Calculated properties

optB86b-vdW gives ordered GeTe₀.₅Se₀.₅ [No. 11] a volume of the unit cell (8 atoms) of 200.6 Å³ and a volume per atom of 25.07 Å³.
PBE gives CoSi [P63/mmc] a volume of the unit cell (Z = 2) of 49.59 Å³.
r2SCAN+rVV10 gives Na₃RhF₆ [No. 225] a cell volume V (40 atoms) of 540.8 Å³ and a volume per atom of 13.52 Å³.
r2SCAN+rVV10 gives PbNi₇C₃₂O₃₂ [No. 1] a unit cell volume (Z = 2) of 2359 Å³.